Simulation summary

Formula  Symmetry  Functional  Mo 4d electron count per atom (filled states)  Centroid of the occupied Mo 4d PDOS (E_VBM = 0) [eV]  N 2p electron count per atom (filled states)  Centroid of the occupied N 2p PDOS (E_VBM = 0) [eV]
Ca5Mo2N7  P-1  DFT-r2SCAN  4.0  -4.33  4.4  -3.01